Computed values

When YScInN3 (space group I4mm) is calculated with MACE-MPA-0 (machine-learned potential), the unit cell volume (12 atoms) is 158.8 Å³.
We ran r2SCAN on Rh3Pb2S2 (rhodium lead sulfide) (space group #166) and found that its unit cell volume (hexagonal axes, Z = 3) is 399.4 Å³.
We ran r2SCAN on CaZr2SeO8 (space group Cmmm) and found that its unit cell volume (24 atoms) is 290.7 Å³ and its volume per atom is 12.11 Å³.
We ran HSE06 on Mn3IrRhSe8 (space group Cm) (remark: not the ground state) and found that its unit cell volume (26 atoms) is 584.4 Å³.
When CGd5Si3 (space group #193) is calculated with r2SCAN, the unit cell volume is 412.4 Å³ and the number of formula units Z is 2.
We ran r2SCAN+rVV10 on LaAuSb2 (lanthanum gold antimonide) (space group #139) and found that its unit cell volume (Z = 4) is 417.0 Å³.
We ran r2SCAN on Ca2RuGe2 (calcium ruthenium germanide) (space group #12) and found that its unit cell volume (Z = 4) is 433.2 Å³ and its volume per atom is 21.66 Å³.
We ran r2SCAN on La2In2SiGe3 (space group P3m1) and found that its unit cell volume is 197.8 Å³ and its number of atoms in the cell is 8.
When La (lanthanum) (space group #229) is calculated with r2SCAN, the unit cell volume is 77.10 Å³ and the number of atoms in the cell is 2.
We ran SevenNet-0 (machine-learned potential) on Sr3Ga2O6 (strontium gallium oxide) (space group #139) and found that its unit cell volume (22 atoms) is 310.3 Å³ and its volume per atom is 14.10 Å³.
When C2SeTi3 (space group #164) is calculated with r2SCAN, the unit cell volume (6 atoms) is 74.52 Å³.
When Nb3WCN2 (space group Imm2) is calculated with r2SCAN, the unit cell volume is 165.2 Å³ and the number of atoms in the cell is 14.
When Ta2Mo (space group P4/nmm) is calculated with LDA, the unit cell volume is 98.20 Å³ and the number of formula units Z is 2.
When I2OS (space group #11) is calculated with r2SCAN+D3(BJ)-ATM, the unit cell volume (8 atoms) is 249.4 Å³ and the volume per atom is 31.18 Å³.
When Pd3PtAg2Ga2 (space group I4mm) is calculated with r2SCAN+SOC, the unit cell volume is 243.7 Å³ and the number of atoms in the cell is 16.
We ran MACE-MPA-0 (machine-learned potential) on Ta3SnO6 (tantalum tin oxide) (space group #193) and found that its unit cell volume (20 atoms) is 289.1 Å³.
When GaInO3 II is calculated with PBEsol, the unit cell volume (Z = 2) is 115.8 Å³.
When NaAu3HfTe4 (space group P-43m) is calculated with PBEsol, the unit cell volume (Z = 1) is 271.0 Å³ and the volume per atom is 30.12 Å³.
When Pt8Cu2ZnHg (space group I4/mmm) is calculated with vdW-DF2, the unit cell volume is 407.6 Å³ and the number of formula units Z is 2.
When CaLaGe2 (space group Amm2) is calculated with r2SCAN, the unit cell volume is 206.6 Å³ and the number of atoms in the cell is 8.
We ran PBEsol on Ga2Al5As7 (gallium aluminum arsenide) (space group #5) and found that its unit cell volume (Z = 2) is 643.6 Å³ and its volume per atom is 22.98 Å³.
We ran r2SCAN on Na6Te5 (sodium telluride) (space group #166) and found that its unit cell volume (hexagonal axes) is 1085 Å³, its number of formula units Z is 3 and its volume per atom is 32.88 Å³.
We ran r2SCAN on ScNi2Si2 (scandium nickel silicide) (space group #139) and found that its unit cell volume is 137.2 Å³ and its number of formula units Z is 2.
We ran PET-OMat-S (machine-learned potential) on ScInN2 (scandium indium nitride) (space group #123) and found that its unit cell volume (4 atoms) is 49.31 Å³.